Be4Co3Fe [Im-3m, cubic] by r²SCAN -> average volume per atom 9 Å³ per atom
YNi2(100) [Fd-3m]/Sr3BiN(100) [Pm-3m], coincidence cell 2 by r2SCAN+rVV10 -> shortest interatomic distance across the interface 1.85 Å, dipole-induced potential shift at the interface 1.82 eV
rubidium arsenate (Rb3AsO4) [Pnma, orthorhombic] by r²SCAN -> main component V_zz of the EFG tensor at As 1.04 ×10²¹ V/m², EFG asymmetry parameter η at the As site 0.87, magnitude of the As quadrupole coupling constant 7.79 MHz, frequency of the uppermost As NQR line 4.36 MHz
Cd3Mg2Sr [P6/mmm, hexagonal] by r²SCAN -> bandwidth of hyperbolic dispersion 0.00 eV, CIE 1976 a,b chroma 3, CIELAB lightness 86, CIE a* 0.00, CIELAB b* 3, smallest eigenvalue of the plasma frequency tensor 5.56 eV